DFT results

r²SCAN predicts that Ba2Au5Si2 (P4/mmm) has a product of resistivity and electron mean free path along the least favourable axis of 44.1 ×10⁻¹⁶ Ω m².
r2SCAN + spin-orbit coupling gives holes in Tl4O3 (P21/m) (remark: The undoped crystal's own electrons and holes change the coefficient by 10 μV/K or more up to 10¹⁸ per cm³ at 900 K, and the second set's often at heavier doping and lower temperature too. Those values hang on the gap, and on giving electrons and holes the same relaxation time. r2SCAN usually makes a gap too narrow. HSE06 gives these bands a gap of 1.19 eV) a maximum S²σ/τ at room temperature for abs(S) ≥ 100 μV/K of 6.6 ×10¹⁰ W/(m K² s).